[r2SCAN+rVV10] I4/mcm CuAl2(110) on P-3m1 SrMg2Bi2(0001): minimum distance across the interface d_min = 2.77 Å
[r2SCAN+rVV10] P21/c MoO2(10-1) on Fm-3m PbSe(110): minimum distance across the interface d_min = 2.29 Å
[r2SCAN+rVV10] SnO2 (101) [P4_2/mnm] with a GeO2 (10-10) [P3_121] overlayer: minimum distance across the interface d_min = 1.81 Å, interface dipole potential = 2.01 eV
[r2SCAN+rVV10] Na2PtO2 (001) [Immm] with a Co2AlSi2 (01-11) [P-3m1] overlayer: minimum distance across the interface d_min = 1.85 Å, interface dipole potential = 3.13 eV
[r2SCAN+rVV10] Ga7Te10 (01-12) [R32] with a MoC (11-20) [P-6m2] overlayer: minimum distance across the interface d_min = 2.00 Å, interface dipole potential = -0.50 eV
[r2SCAN+rVV10] RuSi (100) [P2_13] with a Cr (100) [Im-3m] overlayer: minimum distance across the interface d_min = 2.41 Å, interface dipole potential = -0.91 eV
[r2SCAN+rVV10] P-62m TaN(11-20) on Fm-3m Co2MnSn(100): minimum distance across the interface d_min = 1.98 Å
[r2SCAN+rVV10] Pmmn Ag3Sn(001) on P42/mnm SnO2(110), fit 3: minimum distance across the interface d_min = 2.11 Å, interface dipole potential = -1.48 eV
[r2SCAN+rVV10] Si2N2O (010) [Cmc2_1] with a Ni3P (101) [I-4] overlayer: minimum distance across the interface d_min = 1.85 Å, interface dipole potential = -0.65 eV
[r2SCAN+rVV10] MgO2H2 (0001) [P-3m1] with a Pd2Si (0001) [P-62m] overlayer: minimum distance across the interface d_min = 2.56 Å, interface dipole potential = 1.30 eV
[r2SCAN+rVV10] Ca3BiN (110) [Pm-3m] with an YGe (010) [Cmcm] overlayer: minimum distance across the interface d_min = 2.28 Å, interface dipole potential = 1.34 eV
[r2SCAN+rVV10] CuAlTe2 (001) [I-42d] with a BiInO3 (110) [Pna2_1] overlayer, fit 2: minimum distance across the interface d_min = 1.76 Å
[r2SCAN+rVV10] MgAl2C2 (0001) [P-3m1] with a ZnAl2O4 (111) [Fd-3m] overlayer: minimum distance across the interface d_min = 1.90 Å
[r2SCAN+rVV10] ScNbO4 (010) [P2/c] with a TiSi2 (010) [Cmcm] overlayer: minimum distance across the interface d_min = 1.99 Å, interface dipole potential = 0.69 eV
[r2SCAN+rVV10] Pm-3m CuAu3(100) on I41/a BaWO4(001): minimum distance across the interface d_min = 2.10 Å, interface dipole potential = 1.11 eV
[r2SCAN+rVV10] La2SiO5 (100) [P2_1/c] with an Al (111) [Fm-3m] overlayer: minimum distance across the interface d_min = 1.83 Å, interface dipole potential = 2.32 eV
[r2SCAN+rVV10] RuTe2 (110) [Pa-3] with an Ir (110) [Fm-3m] overlayer: minimum distance across the interface d_min = 2.45 Å, interface dipole potential = 0.524 eV
[r2SCAN+rVV10] Ta2O5 (100) [C2/c] with a SrPd5 (0001) [P6/mmm] overlayer: minimum distance across the interface d_min = 2.12 Å, interface dipole potential = -0.814 eV
[r2SCAN+rVV10] GaP (110) [F-43m] with a MoB (001) [I4_1/amd] overlayer: minimum distance across the interface d_min = 1.93 Å, interface dipole potential = 0.43 eV
[r2SCAN+rVV10] Pm-3m RuAl(100) on R-3m KNdTe2(10-14): minimum distance across the interface d_min = 2.63 Å, interface dipole potential = 1.24 eV
[r2SCAN+rVV10] ZnS (100) [F-43m] with a ScRh3 (100) [Pm-3m] overlayer, fit 2: minimum distance across the interface d_min = 2.25 Å, interface dipole potential = -1.53 eV
[r2SCAN+rVV10] WS2 (0001) [P6_3/mmc] with a SiC2N4 (111) [Pn-3m] overlayer: minimum distance across the interface d_min = 2.36 Å
[r2SCAN+rVV10] SnF3 (100) [Fm-3m] with a CoSi (100) [P2_13] overlayer: minimum distance across the interface d_min = 1.95 Å, interface dipole potential = -0.96 eV
[r2SCAN+rVV10] Rb2S5 (001) [P2_12_12_1] with a LiGa (100) [Fd-3m] overlayer: minimum distance across the interface d_min = 2.32 Å, interface dipole potential = 0.84 eV